DFT results

HSE06 predicts that the vacancy–F complex (VTi–FO) in rutile (TiO2) (remark: sensitive to the host's soft mode; F_O–v_Ti(+2) can rearrange into a lower defect; the host may rearrange around F_O–v_Ti(+2); a lower state of F_O–v_Ti(+2) may be missing; F_O–v_Ti can rearrange into a lower defect) has a M_tot (q = +2) of 3 μB.
HSE06 gives the O–Al complex (O_i–Al_Ga) in β-Ga2O3 (#12) (remark: the host may rearrange around Al_Ga–O_i(+2)) a M_tot (q = +2) of 2 μB.
HSE06 gives the Si–P complex (SiN–PSi) in β-Si3N4 (remark: P_Si–Si_N(+2) can rearrange into a lower defect; the host may rearrange around P_Si–Si_N(+2); P_Si–Si_N can rearrange into a lower defect) a M_tot (q = +2) of 0 μB.
HSE06 predicts that the S–Mg complex (SC–MgSi) in 4H-SiC has a M_tot (q = +1) of 1 μB and a M_tot (q = 0) of 0 μB.
HSE06 predicts that P on Si's site next to interstitial H in ZrSiO4 (I41/amd) has a M_tot (q = +2) of 0 μB, a M_tot (q = 0) of 0 μB and a M_tot (q = -2) of 0 μB.
HSE06 gives the Y–Sr complex (YHf–SrHf) in m-HfO2 (remark: the host may rearrange around Sr_Hf–Y_Hf(-1)) a M_tot (q = -1) of 0 μB.
HSE06 predicts that the Y–Li complex (YAl–LiAl) in w-AlN has a M_tot (q = -1) of 1 μB and a M_tot (q = -2) of 0 μB.
HSE06 predicts that the Ga–F complex (GaAl–FO) in θ-Al2O3 (#12) has a M_tot (q = +1) of 0 μB and a M_tot (q = -1) of 0 μB.
HSE06 gives the Ca–Al complex (CaGa–AlGa) in wurtzite GaN a M_tot (q = +1) of 2 μB, a M_tot (q = 0) of 1 μB and a M_tot (q = -1) of 0 μB.
HSE06 gives F on O's site next to a vacancy of Si in HfSiO4 (I41/amd) (remark: F_O–v_Si(+1) can rearrange into a lower defect; the host may rearrange around F_O–v_Si(+1); F_O–v_Si can rearrange into a lower defect) a M_tot (q = +1) of 2 μB.
HSE06 gives the Sn–Ge complex (SnSi–GeSi) in alpha-quartz SiO2 (#154) (remark: the host may rearrange around Ge_Si–Sn_Si(-2); a lower state of Ge_Si–Sn_Si(-2) may be missing) a M_tot (q = -2) of 0 μB.
HSE06 gives the Mg–Be complex (MgB–BeB) in hexagonal BN (remark: Be_B–Mg_B(0) has rearranged away from the named sites) a M_tot (q = 0) of 2 μB.
HSE06 predicts that S on P's site next to Te on P's site in zinc-blende GaP (F-43m) has a M_tot (q = +2) of 0 μB.
HSE06 gives the W–Li complex (WIn–LiZn) in InGaZnO4 (#10) (ordered mixed crystal) a M_tot (q = +2) of 0 μB, a M_tot (q = +1) of 1 μB and a M_tot (q = 0) of 2 μB.
HSE06 predicts that Cd on In's site next to O on P's site in zinc-blende InP (F-43m) has a M_tot (q = 0) of 0 μB.
HSE06 gives the vacancy–N complex (VO–NO) in wurtzite ZnO (#186) a M_tot (q = +2) of 1 μB, a M_tot (q = +1) of 0 μB and a M_tot (q = -1) of 0 μB.
HSE06 predicts that the Y–N complex (YGe–NO) in alpha-quartz GeO2 (remark: N_O–Y_Ge can rearrange into a lower defect) has a M_tot (q = 0) of 2 μB, a M_tot (q = -1) of 1 μB and a M_tot (q = -2) of 0 μB.
HSE06 predicts that the H–vacancy complex (H_i–V_Ga) in cubic GaAs (remark: v_Ga–H_i can rearrange into a lower defect) has a M_tot (q = -1) of 1 μB and a M_tot (q = -2) of 0 μB.
HSE06 gives the Ga–Cl complex (GaZr–ClO) in monoclinic ZrO2 (remark: the host may rearrange around Cl_O–Ga_Zr(+4)) a M_tot (q = +4) of 0 μB.
HSE06 predicts that the Li–B complex (Li_i–B_Si) in Si-I has a M_tot (q = 0) of 0 μB.